| Formula | Space group | Theory | Result |
|---|---|---|---|
| SnSb7 | R3m | MACE-MPA-0 (machine-learned potential) | unit cell volume (hexagonal axes) 774.2 Å³; number of formula units Z 3 |
| orthorhombic WSe₃ | No. 63 | LDA | unit cell volume 481.0 Å³; number of atoms in the cell 16 |
| trigonal Hf₃VMn₈ | No. 156 | r²SCAN | unit cell volume (12 atoms) 185.2 Å³ |
| monoclinic NbW₃Ni₄Ge₄ | No. 6 | SevenNet-l3i5 (machine-learned potential) | unit cell volume 167.1 Å³; number of atoms in the cell 12; volume per atom 13.93 Å³ |